Pt6B [Fddd] by r²SCAN → intraband plasma frequency 5.40 eV, root-mean-square Fermi velocity 3.95 ×10⁵ m/s, resistivity–mean free path product (ρλ) 7.99 ×10⁻¹⁶ Ω m², min. plasma freq. 5.06 eV, maximum plasma energy ħω_p 5.78 eV, ρ × λ (best axis) 7.37 ×10⁻¹⁶ Ω m²